Simulation summary

formula; symmetry; theory; result
ZrS2Cl2; P21/c, monoclinic; HSE06+D3; "cell volume V 238.1 Å³; number of formula units Z 2"
VMo3B4; Pm, monoclinic; DFT (PBEsol); "unit cell volume 79.07 Å³; number of atoms in the cell 8; volume per atom 9.883 Å³"
Pt2CuAl6; P-3m1; DFT (PBEsol); "unit-cell volume 149.4 Å³; number of formula units Z 1; volume per atom 16.60 Å³"
BaLa2TiO6; C2/m, monoclinic; hybrid DFT (HSE06); unit cell volume (20 atoms) 309.8 Å³
TaPd; P4/nmm, tetragonal; HSE12s; "conventional cell volume 65.20 Å³; number of atoms in the cell 4"
Mg4AgCu; I422, tetragonal; r2SCAN+SOC; cell volume (12 atoms) 229.4 Å³
CrIr; Pmma, orthorhombic; hybrid DFT (HSE06); "volume of the conventional unit cell 50.31 Å³; number of atoms in the cell 4"
HfNi6Al6; Immm, orthorhombic; DFT (r2SCAN); unit-cell volume (Z = 2) 334.9 Å³
Ge3As4; I-43d; DFT (PBEsol); "cell volume 618.7 Å³; number of formula units Z 4"
MoAsO4; P21/c; r2SCAN+U; unit cell volume (24 atoms) 337.7 Å³
ZrTiO4; P4/mmm; PBE+D3(BJ)-ATM; "unit cell volume 60.93 Å³; number of atoms in the cell 6; volume per atom 10.15 Å³"
ScZr4; I4/m, tetragonal; DFT (r2SCAN); "unit cell volume 233.9 Å³; number of formula units Z 2"